1. Hg2GeSiSb4 in I-4: r²SCAN+rVV10+SOC unit cell volume (16 atoms) 483.7 Å³
2. LuHf₂TaO₈ in I4̄2m: r2SCAN unit cell volume 274.3 Å³, number of atoms in the cell 24
3. MgP₂ in I4₁22: r2SCAN unit cell volume 258.8 Å³, number of formula units Z 4, volume per atom 21.57 Å³
4. Ni2ZrSn in Fm-3m: r2SCAN unit cell volume 245.8 Å³, number of formula units Z 4
5. Sc₃SbTe₂ in Immm: HSE06 unit cell volume (Z = 2) 301.9 Å³
6. UNi₂Si₂ in P4/nmm: r2SCAN unit cell volume (10 atoms) 148.2 Å³, volume per atom 14.82 Å³
7. TiReSn₂S₈ in C2/m: PET-MAD-S 1.6 (machine-learned potential) unit cell volume 529.3 Å³, number of atoms in the cell 24
8. chalcopyrite silver gallium diselenide: revPBE+D3 unit cell volume 389.1 Å³, number of formula units Z 4
9. ScWN₃ in R3c: HSE06 unit cell volume (hexagonal axes, Z = 6) 345.2 Å³
10. Hf₆PtAl₂ in P6̄2m: PET-MAD-S 1.6 (machine-learned potential) unit cell volume 181.0 Å³, number of formula units Z 1, volume per atom 20.12 Å³
11. Al3As2Sb in Pmn21: PET-MAD-S 1.6 (machine-learned potential) unit cell volume 299.9 Å³, number of formula units Z 2
12. CdInF₃ in Pnma: r²SCAN+rVV10 unit cell volume 332.0 Å³, number of formula units Z 4
13. Mn5As4 in P-43m: r2SCAN unit cell volume 160.7 Å³, number of formula units Z 1
14. Nb₂Ni₃Si in P6₃/mmc: PET-OMat-S (machine-learned potential) unit cell volume (12 atoms) 157.4 Å³, volume per atom 13.11 Å³
15. TiNb₃O₆ in R3̄: HSE06 unit cell volume (hexagonal axes) 776.4 Å³, number of formula units Z 6
16. HgZnS₂ in Pmn2₁: Stillinger-Weber (force field) unit cell volume 178.7 Å³, number of formula units Z 2, volume per atom 22.34 Å³
17. RhNiP in P-62m: MACE-MPA-0 (machine-learned potential) unit cell volume (Z = 3) 108.8 Å³
18. Nb₃Ni in Pm3̄m: MACE-MPA-0 (machine-learned potential) unit cell volume (4 atoms) 65.47 Å³
19. MgHN in Ama2: HSE06 unit cell volume 114.3 Å³, number of atoms in the cell 12, volume per atom 9.528 Å³
20. YHfN₂ in I4₁/amd: r2SCAN unit cell volume (Z = 4) 206.6 Å³
21. CsCuPSe₃ in P2₁/c: r²SCAN+rVV10 unit cell volume 1334 Å³, number of formula units Z 8, volume per atom 27.79 Å³
22. WMnRuGa in F4̄3m: r2SCAN unit cell volume 214.4 Å³, number of formula units Z 4, volume per atom 13.40 Å³
23. GaBAs₂ in R3m: PBEsol unit cell volume (hexagonal axes, Z = 3) 217.9 Å³
24. carborundum in P3̄m1: r2SCAN unit cell volume (16 atoms) 168.0 Å³
25. SrCdO2 in P3121: HSE06 unit cell volume 214.8 Å³, number of formula units Z 3
26. RhCuAl4 in I422: PBEsol unit cell volume 179.6 Å³, number of atoms in the cell 12
27. iron(III) arsenate in I4̄: r²SCAN+U unit cell volume 213.6 Å³, number of atoms in the cell 12
28. Sc₂In₂AlN₅ in R3m: PBEsol unit cell volume (hexagonal axes) 334.8 Å³, number of formula units Z 3
29. WTi3Si2Ge2 in Pmm2: r2SCAN unit cell volume (8 atoms) 122.8 Å³
30. In2Ga2AlSb5 in I-4m2: HSE06 unit cell volume 627.4 Å³, number of atoms in the cell 20
31. Ba₂Ag₂Te₃ in C2/m: r²SCAN+rVV10 unit cell volume (Z = 4) 925.1 Å³
32. Fe in Fm-3m: r²SCAN+rVV10 (remark: doubtful) unit cell volume 39.47 Å³, number of atoms in the cell 4